Calculated properties

When Li4VO4Cl (P21) is calculated with r²SCAN, the mean atomic volume is 11.8 Å^3/atom.

We ran LDA on scandium monoselenide (ScSe) (Fm3̄m, #225) (on the lattice of YSe) and found that its electronic DOS in a window of about ±0.2 eV centered on the Fermi energy is 0.719 states/eV per atom and its Fermi-surface average of vF is 5.799 10⁵ m/s.

When K₂LuScS₄ (P3̄m1, #164) is calculated with a calculation of effective masses (r2SCAN on HSE06's structure, without spin-orbit coupling), the ⟨mh*⟩ is 0.91 m_e, the electron DOS mass is 2.48 m_e, the electron effective mass in the lightest direction is 0.78 m_e, the electron effective mass in the heaviest direction is 2.81 m_e, the splitting between the lowest and next conduction bands at the conduction band minimum is 0.59 eV and the m*_DOS,h is 2.35 m_e.

We ran r²SCAN on LuTi₃(BO₃)₄ (R32, #155) and found that its mean atomic volume is 10.2 Å^3/atom.